B20 CoSi by r²SCAN -> heat capacity at constant pressure (T = 300 K) 43.2 J/(mol K), specific heat (300 K) 0.496 J/(g K), molar electronic heat capacity C$_{e}$ 0.4 J/(mol K); vs measured: heat capacity 43.6 J/(mol K) (298 K)